DFT results

[r2SCAN meta-GGA] TaMgNdBaO6 [P21], temperature: 600: lattice thermal conductivity along c at 600 K by the Boltzmann equation in r2SCAN = 1.98 W/(m K)